We ran HSE06 on interstitial Te in Cd4Te3Se in Pmm2 (remark: further charges may be stable) and found that its (0/2+) CTL above the VBM is 0.16 eV and its (0/2+) CTL below the CBM is 1.24 eV.
We ran r²SCAN with HSE06 band edges on C on Sb's site in Y3Au3Sb4 in I-43d (remark: further charges may be stable) and found that its (-/+) CTL above the VBM is 0.72 eV and its (-/+) CTL below the CBM is 0.25 eV.